At the r²SCAN level, Li5NbO5 (C2/m) shows a pressure coefficient of the band gap dE_g/dP of 11.3 meV/GPa, a calculated ∂Eg/∂(ln V) of -1.19 eV, a calculated direct-gap volume deformation potential aV of 0.51 eV and a B of 105 GPa.
At the r²SCAN+rVV10 level, Ce4GePo3 (I4/mmm) shows a Ce spin moment magnitude (with SOC) of 1.05 μ_B and a net spin magnetisation including spin-orbit coupling of 4.40 μB per formula unit.
According to r²SCAN, monoclinic Hf₃Ni₃PdAs₄ (Pm, monoclinic) has a D(EF) with spin-orbit interaction of 0.10 per eV per atom.
According to LDA, ZnAt2 (P-3m1) (remark: without LO-TO splitting) has a highest optical phonon frequency at Γ of 152 cm⁻¹.
At the G₀W₀@HSE06 with spin-orbit coupling level, rhombohedral Bi₂GeTe₄ (R-3m, rhombohedral) (start: HSE06) shows a G0W0 class margin of 0.17 eV, a signed inversion gap at the G0W0 level (negative when bands are inverted) of -0.26 eV and a lasting inversion energy E_inv at the G_0W_0 level of -0.17 eV.
At the rVV10 level, triclinic InBrCl₂ (P1, triclinic) shows a formation energy of -1.22 eV/atom.
According to r²SCAN+rVV10, for the best-conducting or the mean polarisation, tetragonal NaInBi (P4/nmm, tetragonal) (remark: above a zero of ε1 at 1.16 eV that is too damped to count) has a lowest plasmon energy (best-conducting or mean polarization) of 10.62 eV.
According to r²SCAN+rVV10, monoclinic Sr₂₄MoSi₇O₈ (Pm, monoclinic) has a volume of 25.7 Å^3/atom.